DFT results

DFT-r2SCAN gives MnFeB2 [Amm2] a formation energy of -0.39 eV/atom.